First-principles data

Formula	Functional	Base-10 logarithm of the areal density of islands in cm⁻²	Share of the seed surface remaining bare after 1 ML of growth [%]
Cu deposited on +2%-strained Cu(100) at 325 K and 0.1 ML/s	PBE barriers and bonds in kinetic Monte Carlo	12.94	6.44
Pd grown at 0.02 ML/s on Pd(100) held at 450 K	PBE barriers and bonds in kinetic Monte Carlo	12.12	5.63